{"formula": "PdScY2O", "sg": "P4/mmm", "xc": "r2SCAN meta-GGA", "permittivity at 633 nm (ε1)": 5.2, "permittivity at 633 nm (ε2)": 15}
{"formula": "Ta5Nb7", "sg": "Cmmm", "xc": "r2SCAN meta-GGA", "permittivity at 633 nm (ε1)": -2.4, "permittivity at 633 nm (ε2)": 12}
{"formula": "AlAuMn4C2", "sg": "P-6m2", "xc": "r2SCAN meta-GGA", "permittivity at 633 nm (ε1)": -0.48, "permittivity at 633 nm (ε2)": 25}
{"formula": "LiNb4O6", "sg": "Pmmm", "xc": "r2SCAN meta-GGA", "permittivity at 633 nm (ε1)": 6.7, "permittivity at 633 nm (ε2)": 13}
{"formula": "InPd7Ca2P3", "sg": "I-4m2", "xc": "r2SCAN meta-GGA", "permittivity at 633 nm (ε1)": -2.0, "permittivity at 633 nm (ε2)": 17}
{"formula": "Ga2Sc2Te", "sg": "R-3m", "xc": "r2SCAN meta-GGA", "permittivity at 633 nm (ε1)": 9.5, "permittivity at 633 nm (ε2)": 20}
{"formula": "zircon-type CrEuO4", "xc": "r2SCAN meta-GGA", "permittivity at 633 nm (ε1)": 4.5, "permittivity at 633 nm (ε2)": 0.63}
{"formula": "GaTi3N", "sg": "Pm-3m", "xc": "r2SCAN meta-GGA", "permittivity at 633 nm (ε1)": 16, "permittivity at 633 nm (ε2)": 19}
{"formula": "Au3RhSc4", "sg": "Pmmm", "xc": "r2SCAN meta-GGA", "permittivity at 633 nm (ε1)": -3.2, "permittivity at 633 nm (ε2)": 6.2}
{"formula": "AuAgTa", "sg": "P4/nmm", "xc": "r2SCAN meta-GGA", "permittivity at 633 nm (ε1)": -8.6, "permittivity at 633 nm (ε2)": 16}
{"formula": "Ga7Cs", "sg": "R-3m", "xc": "r2SCAN meta-GGA", "permittivity at 633 nm (ε1)": 7.0, "permittivity at 633 nm (ε2)": 34}
{"formula": "Rh4ScLa2As3", "sg": "P-4m2", "xc": "r2SCAN meta-GGA", "permittivity at 633 nm (ε1)": 7.4, "permittivity at 633 nm (ε2)": 16}